Calculated properties

[DFT (r2SCAN)] Pb2NbO2(SeO3)2Cl (P21): electron band mass = 1.70 m0
[r²SCAN+rVV10] potassium silver sulfide (K3AgS2) (R-3c): bulk modulus B = 23 GPa
[r²SCAN+rVV10 shifted to the HSE06 gap] C6H9BrN2O6P2 (P-1): long-wavelength index of refraction = 1.72, clamped-ion dielectric permittivity ε(∞) = 2.96, refractive index at a wavelength of 589 nm = 1.76, Δn(λ → ∞) = 0.327, birefringence (λ = 589 nm) = 0.381, Abbe value = 22
[r²SCAN with HSE06 band edges] lanthanum indium sulfide (LaInS3) (Pnma), La antisite on the In site: charge-state transition level (+/0) referenced to the VBM = 0.26 eV, charge-state transition level (+/0) under the CBM = 1.54 eV